Calculated properties

Mobile electrons in tetragonal BiOI [No. 129] was studied in r2SCAN + SOC, where its Seebeck coefficient at 900 K (doping 1e+18 per cm³) equals -556 μV/K, its Seebeck coefficient at 900 K (doping 1e+19 per cm³) equals -358 μV/K, its Seebeck coefficient at 900 K (doping 1e+20 per cm³) equals -167 μV/K and its Seebeck coefficient at 900 K (doping 1e+21 per cm³) equals -79 μV/K.
Mg1 Nb2 Ru3 [No. 123] was studied in r2SCAN meta-GGA (remark: metallic, and in good metals electrons carry most of the heat), where its bulk over shear modulus equals 1.84, its longitudinal sound speed equals 5.83 km/s, its transverse sound speed equals 3.28 km/s, its mean sound speed equals 3.65 km/s, its Debye temperature equals 434 K and its minimum lattice thermal conductivity equals 1.1 W/(m K).
C13H9MnNO5 [Imma] was studied in r2SCAN+rVV10 shifted to the HSE06 gap, where its onset of direct absorption at 1 per μm equals 2.95 eV, its calculated onset above band gap equals 0.02 eV, its onset of direct absorption at 10 per μm equals 3.11 eV, its direct absorption at 589 nm equals 0.00 per μm and its efficiency of an ideal solar cell 0.5 μm thick by direct absorption equals 4.3 %.
Within r2SCAN+DMFT at 600 K with a fixed double counting, paramagnetic, Fe4 Nb1 Sn2 Ti1 [No. 123] (double counting: fixed, bands: r2scan, kelvin: 600) is found to have a paramagnet's gap by DMFT of 0.0 eV, a paramagnet's largest lasting local moment along one axis by DMFT of 0.61 μB and a largest instantaneous local moment along one axis by DMFT of 1.78 μB.
Within HSE06 hybrid DFT, C18H8BrClF2O3 [No. 2] is found to have a calculated band gap of 2.89 eV.
Within G0W0 from r2SCAN (with r2SCAN's spin-orbit coupling added), O9 Se2 Sr3 [No. 194] is found to have a calculated least direct gap by G0W0 with spin-orbit coupling of 4.87 eV and a calculated excess of the least direct gap over the band gap by G0W0 with spin-orbit coupling of 0.00 eV.
Ce2 Li1 N3 [No. 71] was studied in HSE06 hybrid DFT, where its calculated band gap equals 1.96 eV.
Within r2SCAN+rVV10, Ce1 I1 O1 [No. 129] is found to have a field gradient Vzz (O) of -0.46 ×10²¹ V/m², a field gradient's asymmetry (O) of 0.58, a quadrupole coupling size (O) of 0.287 MHz, a highest NQR line (O) of 0.081 MHz, a field gradient Vzz (I) of -4.15 ×10²¹ V/m² and a field gradient's asymmetry (I) of 0.50.
Within DFT (PBEsol), Mg4SSe3 [Pm-3m] (-0.8% uniaxial strain along [110]) is found to have an energy relative to the unstrained cell of 0.469 meV/atom and a uniaxial stress, positive in tension of -0.925 GPa.
Within r2SCAN+U, the (110) surface plane of Mn1 O6 V2 [No. 15] (O (out of VO) termination above V (out of VO) and 2 O) is found to have an outer atoms move out from slab middle (O) of -0.06 Å.
Within r2SCAN + SOC, mobile electrons in F6 Li2 Pt1 [No. 136] is found to have a Seebeck coefficient at 300 K (doping 1e+18 per cm³) of -781 μV/K, a Seebeck coefficient at 300 K (doping 1e+19 per cm³) of -583 μV/K, a Seebeck coefficient at 300 K (doping 1e+20 per cm³) of -384 μV/K and a Seebeck coefficient at 300 K (doping 1e+21 per cm³) of -184 μV/K.
Hf6 Ru1 Zn1 [No. 139] was studied in r2SCAN meta-GGA, where its reflectance (450 nm) equals 52 %, its reflectance (550 nm) equals 56 %, its reflectance (633 nm) equals 58 % and its reflectance (650 nm) equals 57 %.